{"formula": "Ca2CePaP4", "sg": "P2/m", "xc": "r²SCAN", "density of states at the Fermi energy including spin-orbit interaction [per eV per atom]": 0.43}